Simulation summary

Calculations on isoferroplatinum (Pt3Fe) with SevenNet-0 (machine-learned potential) (remark: not the ground state) yield a cell volume V of 58.49 Å³ and a number of formula units Z of 1.